Simulation summary

LuSbPo3 (Pnma) by HSE06 hybrid DFT => computed smallest direct band-gap energy Eg,dir 0.72 eV
BaSr2Al2Sn2 (Immm) by PBEsol with spin–orbit coupling => electron–phonon coupling constant λ 0.25, percentage of the electron-phonon coupling constant λ from the three lowest branches 10 %, superconducting transition temperature 0.00 K, anisotropic superconducting transition temperature 0.00 K, electronic heat capacity coefficient renormalised by electron-phonon coupling 6.1 mJ/(K² mol of formula units), Fermi-level density of states g(EF) summed over spin 0.30 per eV per atom
Ca2MnFeO5 (Pnma) by r2SCAN+U => net magnetic moment μ 0.00 Bohr magnetons per atom
vimsite (calcium metaborate dihydrate) by r2SCAN meta-GGA => shear modulus G 41.6 GPa, Young's modulus 106 GPa, transverse contraction ratio 0.27, theoretical density 2.55 g cm⁻³, bulk modulus of elasticity 74.0 GPa, AU 1.7 [lab value: density 2.54 g/cm³ (vimsite)]
Mn2RhZn (F-43m) by r2SCAN meta-GGA => reflection dip wavelength λ_dip 600 nm, reflectance at the dip 51 %
cupromolybdite (Cu3Mo2O9) by r2SCAN+U => E_hull 9 meV per atom, theoretical density 4.50 g cm⁻³
PbAl3(BO3)4 (R32) by r2SCAN meta-GGA => n(B 2p) per atom summed over filled states 1.0, boron 2p band centre (filled states only, Fermi level at zero) -5.85 eV, n(O 2p) per atom summed over filled states 5.0, oxygen 2p band centre (filled states only, Fermi level at zero) -4.11 eV
Ca4Ir (Pm-3m), Vac_Ir (q = 0) defect, 40-atom simulation cell by r2SCAN+SOC => density of states within about 0.4 eV of the Fermi energy 0.667 states/eV per atom